Calculations on perovskite SmNiO3 (space group Pnma) with r2SCAN meta-GGA (remark: 4f moments left out) yield a total magnetic moment per formula unit of 1.0 μB.

With r2SCAN meta-GGA, we obtain for NiIr2O6 (space group P321) a total magnetic moment per formula unit of 1.70 μB.